Calculated properties

MACE-MPA-0+D3(BJ) (machine-learned potential) run on Ba2Bi2O5 (P21/c) finished: unit cell volume = 345.1 Å³, number of atoms in the cell = 18
SevenNet-l3i5+D3(BJ) (machine-learned potential) run on InGaAl2N4 (P-42m) finished: unit cell volume = 94.72 Å³, number of atoms in the cell = 8
mBEEF run on CsGeO6I (P312) finished: unit cell volume = 152.3 Å³, number of atoms in the cell = 9
r2SCAN meta-GGA run on Ba4RhTi3O12 (P3m1) finished: unit cell volume (Z = 3) = 796.2 Å³, volume per atom = 13.27 Å³
optB88-vdW run on AgIn (P21/m) finished: unit cell volume (4 atoms) = 87.49 Å³
DFT-LDA run on CsPbBiI6 (P312) (remark: doubtful: it relaxed to a cell whose proportions differ from the given one's by over 8%) finished: unit cell volume (Z = 1) = 424.7 Å³
r²SCAN+rVV10 run on C14H12O5 (P-1) finished: unit cell volume = 561.7 Å³, number of formula units Z = 2
DFT (PBE) run on ordered GeTe0.25Se0.75 (R3m) finished: unit cell volume (hexagonal axes) = 602.4 Å³, number of atoms in the cell = 24, volume per atom = 25.10 Å³
rev-vdW-DF2 run on SrPtGe3 (I4mm) finished: unit cell volume (10 atoms) = 215.2 Å³
rev-vdW-DF2 run on POBr3 (Pmn21) finished: unit cell volume (10 atoms) = 320.1 Å³
DFT (PBEsol) run on ordered Ga0.2Al0.8Sb (R3m) finished: unit cell volume (hexagonal axes) = 871.7 Å³, number of atoms in the cell = 30
r²SCAN+rVV10 run on CaCu2S2 (P-3m1) finished: unit cell volume = 84.35 Å³, number of formula units Z = 1
DFT (PBEsol) run on LiIBr2 (R-3m) finished: unit cell volume (hexagonal axes) = 363.7 Å³, number of atoms in the cell = 12
DFT-LDA run on WV2 (Fd-3m) finished: unit cell volume = 323.2 Å³, number of atoms in the cell = 24
r2SCAN meta-GGA run on RbLiGeF6 (P312) finished: unit cell volume (9 atoms) = 137.6 Å³
r2SCAN meta-GGA run on NaPuCO5 (P63/mmc) finished: unit cell volume (16 atoms) = 203.9 Å³, volume per atom = 12.74 Å³
DFT-LDA run on MoP (Pnma) finished: unit cell volume (8 atoms) = 112.4 Å³, volume per atom = 14.04 Å³
PET-OMat-S+D3(BJ) (machine-learned potential) run on GeCrTe3 (R-3) finished: unit cell volume (hexagonal axes) = 793.0 Å³, number of formula units Z = 6
SCAN run on YAgSe2 (P3m1) finished: unit cell volume = 104.7 Å³, number of formula units Z = 1, volume per atom = 26.17 Å³
PET-OMAD-S (machine-learned potential) run on η-MgZn2 finished: unit cell volume (Z = 4) = 190.3 Å³
r2SCAN meta-GGA run on Ti3Au2N2 (R-3m) finished: unit cell volume (hexagonal axes, Z = 3) = 271.9 Å³, volume per atom = 12.95 Å³
r2SCAN meta-GGA run on La2PtBi2 (P63/mmc) finished: unit cell volume = 308.6 Å³, number of atoms in the cell = 10, volume per atom = 30.86 Å³
PET-OMat-S (machine-learned potential) run on tungsten mononitride (WN) (P63/mmc) finished: unit cell volume = 40.81 Å³, number of atoms in the cell = 4
r2SCAN meta-GGA run on AuTl2As (Cmcm) finished: unit cell volume = 445.4 Å³, number of atoms in the cell = 16, volume per atom = 27.84 Å³
r2SCAN meta-GGA run on skutterudite nickel triphosphide finished: unit cell volume = 473.9 Å³, number of formula units Z = 8
PET-OMat-S (machine-learned potential) run on Cs2CoCl4F2 (I4/mmm) finished: unit cell volume (18 atoms) = 512.7 Å³
r²SCANh run on CdCl2-type nickel iodide (R-3m) finished: unit cell volume (hexagonal axes) = 283.2 Å³, number of formula units Z = 3
r²SCAN+rVV10 run on C16H8Br2As2O2 (P21/c) (remark: doubtful: the cells may differ in a second way, such as a distortion that only some of them made, so their differences needn't come from the stated change) finished: unit cell volume (Z = 2) = 701.9 Å³
rev-vdW-DF2 run on Pt2Al3 (P-3m1) finished: unit cell volume (5 atoms) = 80.55 Å³
r²SCAN+D3(BJ) run on GeBiTe3 (P-31m) finished: unit cell volume (10 atoms) = 340.8 Å³
HSE06 hybrid DFT run on NaIrS2 (P-3m1) finished: unit cell volume = 71.79 Å³, number of formula units Z = 1
rev-vdW-DF2 run on AlBN2 (Amm2) finished: unit cell volume = 85.17 Å³, number of formula units Z = 2